DFT results

Compound  Symmetry  Method  Net moment [μB/formula unit]
Na3Li2AlF9  P-3m1  r²SCAN  1.00
hexagonal CoCu  P6̄m2, no. 187  GGA-PBEsol  1.58